First-principles data

compound & space group & theory & F K-edge linear dichroism [Mb] & energy of the first F K-edge peak below the conduction band minimum (BSE) [eV] \\
\hline
alpha-nitrogen trifluoride & Pnma, No. 62 & BSE on r2SCAN & 7.23 & 8.6 \\